Mo<sub>3</sub>ReBe<sub>8</sub> (P3m1)
functional: r2SCAN meta-GGA
real part of the relative permittivity at 633 nm: 4.6
absorptive part ε<sub>2</sub> of the complex permittivity for 633 nm light: 32

Sc<sub>3</sub>PtZn<sub>3</sub>Si<sub>2</sub> (P-62m)
functional: r2SCAN meta-GGA
real part of the relative permittivity at 633 nm: 5.6
absorptive part ε<sub>2</sub> of the complex permittivity for 633 nm light: 21